Computed values

At the r2SCAN+U level, tetragonal NiPtTeO6 in P42nm shows a magnetic moment per atom of 0.00 Bohr magnetons per atom.
According to r2SCAN, trigonal Co2Ni7 in P-31m has a local magnetic moment on Co of 1.99 μB.
At the r2SCAN level, tetragonal Ta2Ni2Zn in P4/mbm shows an incompressibility of 209 GPa.
According to r2SCAN+rVV10, orthorhombic CsCa2Br5 in Immm has an electron effective mass m_e* along the a direction of 0.49 mₑ, a m_e* along c of 0.91 mₑ and an electron effective mass along the b axis of 1.0 mₑ.
At the r2SCAN level, monoclinic Y2Ta4Co3C3 in C2/c shows a total spin magnetic moment with spin-orbit coupling of 1.31 μB per formula unit.
At the r2SCAN level, RbErO2 in R-3m (at 300 K) shows an intragranular κ_lat along the a axis (grain size 100 nm) of 8.2 W m-1 K-1, an intragranular κ_lat along the b axis (grain size 100 nm) of 8.2 W m-1 K-1 and a lattice thermal conductivity along the c axis within a single 100 nm grain of 3.5 W m-1 K-1.
According to r2SCAN+rVV10, hexagonal Zr2At3Br3 in P-62m has a ΔE_hull of 15 meV atom⁻¹, a density of 5.86 g/cm3 and an E_form (SOC) of -1.124 eV atom⁻¹.
At the r2SCAN+rVV10 level, monoclinic C4H3KN2O4 in C2/c shows a 2p orbital population per N atom (occupied states) of 2.7, an occupied N 2p band center relative to the valence band maximum of -5.57 eV, a 1s orbital population per H atom (occupied states) of 0.7 and an occupied H 1s band center relative to the valence band maximum of -4.84 eV.
At the TM level, orthorhombic MgZr3Pt2AuAl2 in Amm2 (remark: doubtful: it includes the strain energy of another functional's geometry) shows an E_form of -0.75 eV atom⁻¹.
At the r2SCAN level, orthorhombic Pr2ThS5 in Pnma shows a modulus of rigidity (G) of 40 GPa and a modulus of elasticity in tension of 102 GPa.
At the r2SCAN level, CaLaMgTaO6 in Pc shows a density of 6.47 g/cm3, a signed distance to the hull of all other phases (positive above) of -23 meV atom⁻¹ and a cohesive energy per atom of 6.67 eV atom⁻¹.
At the r2SCAN level, C40 TiSi2 (absolute temperature 300 K) shows a frequency at 50% cumulative lattice thermal conductivity for 100 nm grains of 166 1/cm and a frequency at 90% cumulative lattice thermal conductivity for 100 nm grains of 291 1/cm.
According to r2SCAN+rVV10, hexagonal rhenium(0001)/cubic sodium telluride (111) (remark: this method failed a lab check: work of separation) has a work of separation W_sep of 0.830 J m⁻².
At the PBEsol level, cubic ScAg4Sn in F-43m shows an E_form of -0.13 eV atom⁻¹.
According to DD-RSH-CAM, Al on C's site in Al4CO4 in Cmc21 (remark: further charges may be stable) has a (3+/+) charge transition level above the VBM of 3.14 eV, a (3+/+) charge transition level below the CBM of 3.58 eV, a (+/−) charge transition level above the VBM of 4.16 eV and a (+/−) charge transition level below the CBM of 2.56 eV.
According to r2SCAN+rVV10, monoclinic K2Pa2PuSe6 in C2/m has a current spin polarisation P of 100 %.
At the PET-OMat-S (machine-learned potential) level, trigonal Zr4Si2CN in P-3m1 shows an elastic stiffness c44 of 96.29 GPa, a Poisson's ratio (Voigt–Reuss–Hill average) of 0.288, a polycrystalline P-wave velocity of 6.502 km/s, a polycrystalline shear wave velocity of 3.550 km/s and a Debye temperature Θ_D from the average sound velocity of 468.3 K.
According to PBEsol, tetragonal CaNiGe in P4/nmm has an E_form of -0.58 eV atom⁻¹.
At the HSE06 level, trigonal Ti2CN in P-3m1 shows a calculated band-gap energy of 0.00 eV.
According to r2SCAN, tetragonal CsK2Ga9 in I-4m2 has a principal EFG component V_zz at the Cs site of -7.00 ×10²¹ V/m², an asymmetry parameter η of the Cs EFG tensor of 0.00, a magnitude of C_Q(Cs) of 0.581 MHz, a highest pure quadrupole resonance frequency of cesium of 0.124 MHz, a principal EFG component V_zz at the K site of -1.63 ×10²¹ V/m² and an asymmetry parameter η of the K EFG tensor of 0.28.
According to r2SCAN+U, triclinic Mn12O5F19 in P1 has a ⟨q_Bader⟩(Mn) of 1.77 e, a ⟨q_Bader⟩(O) of -1.17 e and a ⟨q_Bader⟩(F) of -0.81 e.
At the r2SCAN level, monoclinic SrBiO2(NO3) in Cm shows a dimensionless Fröhlich coupling strength for electrons of 5.94, an α_h of 5.20, a polaron binding energy for holes of 254 meV, a polaron-renormalised hole mass of 11 mₑ and a mean polar LO phonon energy of 45 meV.
According to r2SCAN, orthorhombic WFe3 in Immm has a ⟨V_Bader⟩(W) of 15.4 Å³ and a ⟨V_Bader⟩(Fe) of 11.6 Å³.
According to r2SCAN+rVV10, monoclinic Tl2BaCaCl6 in P21/c has an occupied Cl 3p band center relative to the valence band maximum of -1.60 eV.